Calculated properties

According to PBEsol+DMFT, Fe6La3Si2Ge (C2/m) has a max. long-lived d moment (PM state) of 1.213 μB, a largest instantaneous d-electron local moment of 2.052 μB and a mass enhancement factor of 2.996.
According to r2SCAN+rVV10 shifted to the HSE06 gap, ordered TlGa0.5Al0.5S2 (I-4) has an index of refraction at 589 nm for light polarized perpendicular to the c-axis of 2.75 and a refractive index for 589 nm light polarised parallel to the c-axis of 2.52.
According to r2SCAN+rVV10, PaNaCl14 (P1) has a Na-site Vzz of -0.71 ×10²¹ V/m², a quadrupole asymmetry parameter for sodium of 0.45, a magnitude of the Na quadrupole coupling constant of 1.77 MHz, a highest ν_NQR(Na) of 0.917 MHz, a Pa-site Vzz of -4.41 ×10²¹ V/m² and a quadrupole asymmetry parameter for protactinium of 0.57.
At the r²SCAN level, Zn2Au6Ni (C2/m) shows a formation energy of -0.09 eV per atom.
At the r²SCAN level, Sn6Cu4Zr3 (I4/mmm) shows an unscreened Drude ħω_p of 3.26 eV, a smallest eigenvalue of the unscreened plasma frequency tensor of 2.22 eV, a lowest plasmon excitation energy of 15.11 eV, a solar energy absorption of an opaque layer of 42 %, a visible light transmittance of a 10 nm film of 20 % and a hyperbolic spectral bandwidth Δ(ħω) of 0.00 eV.
According to HSE06, InAuNb (P6_3/mmc) has a C33 of 260.1 GPa, a C44 of 59.69 GPa, a polycrystalline Poisson's ratio ν (Hill average) of 0.341, a longitudinal wave speed cL in a polycrystal of 4.341 km/s, an isotropic aggregate VS of 2.135 km/s and a Debye characteristic temperature from elastic data of 269.1 K.
According to r²SCAN, ordered Cd0.2Zn0.8O (R3m) has a lowest q = 0 optical phonon frequency ν_opt (minus sign if imaginary) of 36.65 cm^-1, a mean κ_lat (T = 300 K) of 12.91 W m-1 K-1, a κL perpendicular to c at 300 K of 16.26 W m-1 K-1 and an average κL at 300 K (isotopically pure) of 13.76 W m-1 K-1.
At the r2SCAN+rVV10 level, a film of cubic Mg2Ge(111) on trigonal Pr2O3(0001) shows a work of separation of 1.03 J/m2, a shortest nearest-neighbour distance across the interface of 2.00 angstrom and an interfacial dipole shift of 0.19 eV.
According to r²SCAN, Sn4Ti6Gd (R-3m) has a magnitude of the Ti quadrupole coupling constant of 18.1 MHz and a highest ν_NQR(Ti) of 3.87 MHz.
According to r²SCAN, AlOs2Re2W2V3 (I4/mmm) has a crystal density of 15.24 g/cm3, a decomposition energy (negative if stable) of 91 meV/atom, an atomisation energy per atom of 6.80 eV per atom and a DOS at the Fermi level of 0.35 per eV per atom.
According to r²SCAN, CuTiSiAs(1 1 3) surface (P4/nmm) has a vacuum work function of 4.58 eV.
According to r²SCAN, TlPd5As (P4/mmm) has a bulk modulus K of 152 GPa.
According to MS-PBEl, CuMn2InS4 (I-42m) (remark: doubtful) has a harmonic mean of the directional hole effective masses of 2.220 m_e.
At the r2SCAN+rVV10 level, CrNi8 (I4/mmm) shows a crystal density of 9.08 g/cm3, a decomposition energy (negative if stable) of 30 meV/atom, an atomisation energy per atom of 4.74 eV per atom and a DOS at the Fermi level of 1.04 per eV per atom.
At the r2SCAN+U level, La2NiRuO6 (P21/c) shows a distance to the convex hull of 0.0 meV/atom and a crystal density of 7.19 g/cm3.
At the r²SCAN level, ScMgRh4 (F-43m) shows an average volume of scandium atoms by Bader partitioning of 11.1 Å³, an average volume of magnesium atoms by Bader partitioning of 6.0 Å³ and an average volume of rhodium atoms by Bader partitioning of 19.7 Å³.